lead tantalum oxide (PbTaO3) (space group Pm-3m, No. 221) was studied in DFT (PBEsol), where its lowest optical phonon at the zone centre (negative if imaginary) equals 55.62 cm⁻¹.
Within DFT (PBEsol), manganese cobalt germanide (MnCoGe) (space group I4mm, No. 107) is found to have a lowest optical phonon at the zone centre (negative if imaginary) of 195.7 cm⁻¹.
wurtzite BeO (space group P63mc) was studied in DFT (PBEsol), where its lowest optical phonon at the zone centre (negative if imaginary) equals 323.7 cm⁻¹, its mean lattice thermal conductivity at 300 K equals 368.2 W/(m K), its lattice thermal conductivity across the c axis at 300 K equals 369.2 W/(m K), its lattice thermal conductivity along the c axis at 300 K equals 366.2 W/(m K) and its mean lattice thermal conductivity at 300 K with a single isotope of each element equals 376.1 W/(m K). As measured, BeO (P63mc) has a thermal conductivity of 2.72 W/(cm K) (alpha, 300 K), a thermal conductivity of 370 W/(m K) (bromellite, in the basal plane) and a thermal conductivity of 260 W/(m K) (beryllia, 298 K).
TiV4W intermetallic (space group F-43m, No. 216) ((001) biaxial strain, ε = +2%) was studied in DFT (LDA), where its lowest optical phonon at the zone centre (negative if imaginary) equals 154.0 cm⁻¹.